Na2TiSe2S (space group Pmmn); r2SCAN+rVV10; net magnetic moment μ: 0.00 μ_B/atom
Ca<sub>2</sub>BiI (space group R-3m); r2SCAN+rVV10; net magnetic moment μ: 0.00 μ_B/atom
SrTaF<sub>7</sub> (space group P2<sub>1</sub>); DFT (r2SCAN); net magnetic moment μ: 0.00 μ_B/atom
GaTeBr (space group P3m1); r2SCAN+rVV10; net magnetic moment μ: 0.00 μ_B/atom
cubic Rb<sub>3</sub>Sb (space group Fm-3m); r2SCAN+rVV10; net magnetic moment μ: 0.00 μ_B/atom
U2O2Te (space group P-3m1); DFT (r2SCAN); net magnetic moment μ: 0.00 μ_B/atom
LuRh<sub>3</sub>In<sub>2</sub> (space group P6/mmm); DFT (r2SCAN); net magnetic moment μ: 0.00 μ_B/atom
TiIn<sub>12</sub>N<sub>2</sub> (space group P-3m1); r2SCAN+rVV10; net magnetic moment μ: 0.00 μ_B/atom
BaCu2P2 (space group I4/mmm); r2SCAN+rVV10; net magnetic moment μ: 0.00 μ_B/atom
Ti<sub>6</sub>AlGe (space group P4/mmm); DFT (r2SCAN); net magnetic moment μ: 0.00 μ_B/atom
BaBe<sub>3</sub>O<sub>4</sub> (space group P-62c); DFT (r2SCAN); net magnetic moment μ: 0.00 μ_B/atom
AgPbBr<sub>3</sub> (space group R3c); r2SCAN+rVV10; net magnetic moment μ: 0.00 μ_B/atom
BaSiH2 (space group Pnma); DFT (r2SCAN); net magnetic moment μ: 0.00 μ_B/atom
RbKO (space group R-3m); r2SCAN+rVV10; net magnetic moment μ: 0.00 μ_B/atom
BaOI (space group R-3m); DFT (r2SCAN); net magnetic moment μ: 0.00 μ_B/atom
Lu<sub>2</sub>IrO<sub>5</sub> (space group C2/m); DFT (r2SCAN); net magnetic moment μ: 0.00 μ_B/atom
half-Heusler TaCoSb; DFT (r2SCAN); net magnetic moment μ: 0.00 μ_B/atom
GeOF2 (space group C2/c); rev-vdW-DF2; net magnetic moment μ: 0.00 μ_B/atom
cubic perovskite RbMnF<sub>3</sub>; r2SCAN+U; net magnetic moment μ: 0.00 μ_B/atom
LuCd2 (space group P6/mmm); r2SCAN+rVV10; net magnetic moment μ: 0.00 μ_B/atom
double perovskite La<sub>2</sub>ZnTiO<sub>6</sub>; DFT (PBE); net magnetic moment μ: 0.00 μ_B/atom
Ba<sub>4</sub>Lu<sub>2</sub>Ti<sub>2</sub>O<sub>11</sub> (space group R32); hybrid DFT (HSE06); net magnetic moment μ: 0.00 μ_B/atom
Ba3CrN3 (space group P63/m); DFT (PBE); net magnetic moment μ: 0.00 μ_B/atom
Na3VSe3S (space group R3c); r2SCAN+rVV10; net magnetic moment μ: 0.00 μ_B/atom